RbBaAsS<sub>4</sub> (#11) by r²SCAN+rVV10 -> single-crystal elastic constant C44 11.7 GPa, single-crystal elastic constant C55 12.0 GPa, single-crystal elastic constant C66 8.3 GPa, single-crystal elastic constant C15 -10.4 GPa, single-crystal elastic constant C25 0.2 GPa, single-crystal elastic constant C35 -0.9 GPa
LiAgSnBr4 (Imma) by r²SCAN+rVV10 -> VBM-referenced center of mass of the occupied Br 4p partial DOS -2.50 eV
Cu/Ru interface by r2SCAN -> γ<sub>int</sub> 1.05 J/m^2, work of separation W<sub>sep</sub> 3.363 J/m^2
Ba2LaTaO6 (R-3) by HSE06 (remark: doubtful: the cell's symmetry or starting geometry may have kept it from a lower structure) -> calculated bandgap 5.17 eV
HgAsO<sub>3</sub> (#162) by r²SCAN+rVV10 -> elastic shear modulus 24 GPa, Young's modulus E 66 GPa
HfNI in bilayer form by r²SCAN+rVV10 (remark: this method failed a lab check: normal stiffness) -> layer-breathing force constant per unit area (K<sub>z</sub>) 51.2 GPa/nm
La<sub>3</sub>Mg<sub>2</sub>Sn (#65) by r2SCAN -> calculated bandgap 0.00 eV
La<sub>3</sub>C<sub>2</sub>Br<sub>3</sub> (#20) by HSE06 -> calculated bandgap 0.00 eV
FeCr<sub>2</sub>SeS<sub>3</sub> (#8), 600 K by r2SCAN -> third- to second-order force ratio F<sub>3</sub>/F<sub>2</sub> in percent at classical thermal displacements 24, four-phonon scattering as a percentage of all scattering of heat-carrying phonons 17, 100 × κ<sub>C</sub>/(κ<sub>P</sub> + κ<sub>C</sub>) 15
Gd<sub>4</sub>CoI<sub>5</sub> (#2) by r²SCAN+rVV10 -> net magnetization 0.00 μB/atom
TiCoRhIn (#216), double counting: fixed, bands: r2scan, kelvin: 600 by r²SCAN+DMFT at 600 K with a fixed double counting, paramagnetic -> band gap of the paramagnetic state from DMFT 0.0 eV, largest dynamically screened local magnetic moment along a single axis in the paramagnetic phase (DMFT) 0.66 Bohr magnetons, maximum DMFT instantaneous local moment √⟨m_z²⟩ 1.53 Bohr magnetons
Y<sub>2</sub>ScPtGa<sub>3</sub>Ge<sub>2</sub> (#38) by r2SCAN -> number of electrons in occupied 4p states per Ge atom 3.0, DOS-weighted average of E − E<sub>F</sub> over occupied Ge 4p states -3.27 eV
Ag<sub>2</sub>CrO<sub>5</sub> (#15) by r2SCAN -> single-crystal elastic constant C46 -8.9 GPa
Pa<sub>2</sub>GeAs<sub>3</sub> (#115) by r2SCAN -> real dielectric function ε<sub>1</sub>(633 nm) 9.9, ε<sub>2</sub> at 633 nm 26
Ba<sub>3</sub>Mo<sub>2</sub>O<sub>7</sub> (#139) by HSE06 -> calculated bandgap 1.42 eV
trigonal GeSb<sub>2</sub>Te<sub>4</sub> by r²SCAN+rVV10 -> Ge RMS displacement per axis at 0 K 0.054 Å, Sb RMS displacement per axis at 0 K 0.044 Å, Te RMS displacement per axis at 0 K 0.040 Å
Sc<sub>4</sub>RuNi<sub>2</sub>Zn (#166) by PBEsol -> lowest optical phonon frequency at Γ (imaginary shown as negative) 92.92 cm^-1
La<sub>2</sub>Mg<sub>3</sub>Zn<sub>2</sub> (#12) by r2SCAN -> ratio of absorption cross-section to particle volume for a small sphere suspended in water at wavelengths of 400 to 700 nm 19 μm²/μm³, ratio of absorption cross-section to particle volume for a small sphere suspended in water at wavelengths of 700 to 1350 nm 4.4 μm²/μm³
SrMnRhO<sub>6</sub> (#149), 300 K by r2SCAN -> frequency at 50% cumulative lattice thermal conductivity for 100 nm grains 87 cm^-1, frequency at 90% cumulative lattice thermal conductivity for 100 nm grains 296 cm^-1
NbVMo (#156) by MS-PBEl -> mean density of states in a window of roughly ±0.2 eV centred on E<sub>F</sub> 1.085 states/eV per atom, mean carrier speed at the Fermi energy 3.985 10⁵ m/s
Al<sub>2</sub>O<sub>3</sub>, interstitial Au (Au<sub>i</sub>) diffusion, θ-phase, singly positive by r2SCAN (remark: this method missed its lab check) -> diffusion barrier along [0 1 0] 0.40 eV
CoAlSi (F-43m) by r2SCAN -> reflectivity for light of wavelength 450 nm 44 %, reflectivity for light of wavelength 550 nm 54 %, reflectivity for light of wavelength 633 nm 65 %, reflectivity for light of wavelength 650 nm 66 %
Cs3NaTh2S6 (C2/m) by r²SCAN+rVV10 -> ⟨V<sub>Bader</sub>⟩(Cs) 36.8 Å3, ⟨V<sub>Bader</sub>⟩(Na) 10.1 Å3, ⟨V<sub>Bader</sub>⟩(Th) 21.2 Å3, ⟨V<sub>Bader</sub>⟩(S) 34.9 Å3
orthorhombic MgSiN<sub>2</sub>(100) covered by hexagonal VP(10-10) by r²SCAN+rVV10 -> smallest cross-interface atomic separation 1.86 Å, interface dipole potential step ΔV 0.90 eV